{"formula": "tetragonal ordered Ba0.75Ca0.25TaIr", "sg": "I4mm, #107", "case": "[100] axis strained uniaxially by +2.4%", "xc": "PET-OMat-S (machine-learned potential)", "volume per atom [Å3/atom]": 28}
{"formula": "orthorhombic ordered Si0.5Ge0.5", "sg": "Pmm2, #25", "xc": "DFT (PBEsol)", "volume per atom [Å3/atom]": 21}
{"formula": "Rb2CaYbBi2", "sg": "P-4m2", "xc": "r2SCAN+rVV10", "volume per atom [Å3/atom]": 42}
{"formula": "Zr3VC2N2", "sg": "P-6m2", "xc": "r2SCAN-L", "volume per atom [Å3/atom]": 12}
{"formula": "IrNi8", "sg": "I4/mmm", "xc": "SevenNet-l3i5 (machine-learned potential)", "volume per atom [Å3/atom]": 11}
{"formula": "tetragonal CmTe2O5Br", "sg": "I4/mmm, #139", "xc": "r2SCAN+rVV10", "volume per atom [Å3/atom]": 15}
{"formula": "Mg2ScCr3S8", "sg": "R-3m", "xc": "DFT (r2SCAN)", "volume per atom [Å3/atom]": 20}
{"formula": "C10H6ClNO", "sg": "P21/c", "xc": "r2SCAN+rVV10", "volume per atom [Å3/atom]": 10}
{"formula": "AlTe", "sg": "Fm-3m", "xc": "WC", "volume per atom [Å3/atom]": 25}
{"formula": "monoclinic CdS2O7", "sg": "P2_1/c, #14", "xc": "DFT (r2SCAN)", "volume per atom [Å3/atom]": 14}
{"formula": "orthorhombic Cu3TeS4", "sg": "Pmn2_1, #31", "xc": "DFT (r2SCAN)", "volume per atom [Å3/atom]": 20}
{"formula": "orthorhombic SrIn2Se4", "sg": "Fddd, #70", "xc": "HSEsol", "volume per atom [Å3/atom]": 29}